Simulation summary

| Formula | Symmetry | Theory | Remark | top zone-centre optical mode [cm^-1] |
|---|---|---|---|---|
| orthorhombic C4H14F5InN2 | Ibam, no. 72 | r²SCAN+rVV10 | without LO-TO splitting | 3490 |
| monoclinic Ca2MnTiO6 | P2_1/c, no. 14 | r²SCAN+U | without LO-TO splitting | 799 |
| trigonal SrZnMnF6 | P312, no. 149 | r²SCAN+U | without LO-TO splitting | 436 |
| tetragonal CaCuAsN | P4/nmm, no. 129 | HSE06 | without LO-TO splitting | 813 |